First-principles data

Formula; Space group; Theory; Result
FeAt₃O₉; P6₃, no. 173; r2SCAN; "unit-cell volume 365.6 Å³; number of atoms in the cell 26"
FeCoPtPd; Pmmm, no. 47; EAM (force field); "unit-cell volume 51.85 Å³; number of formula units Z 1"
Cu3Br2I; I4/mmm; GFN1-xTB (tight binding); "unit-cell volume 258.6 Å³; number of formula units Z 2; volume per atom 21.55 Å³"
Cs₂TiF₆; P3̄m1, no. 164; PBEsol; "unit-cell volume 163.1 Å³; number of formula units Z 1"
Al₅P₂As₂Sb; I4̄m2, no. 119; r2SCAN; "unit-cell volume 461.7 Å³; number of formula units Z 2"
HfVTi2N4; Pmm2; optB86b-vdW; "unit-cell volume (Z = 1) 78.50 Å³; volume per atom 9.812 Å³"
ordered Sn₀.₇₅Ge₀.₂₅O₂; Cm, no. 8; PBE; "unit-cell volume (24 atoms) 326.9 Å³; volume per atom 13.62 Å³"
CsK₂OI; P4/mmm, no. 123; TM; "unit-cell volume 166.4 Å³; number of atoms in the cell 5"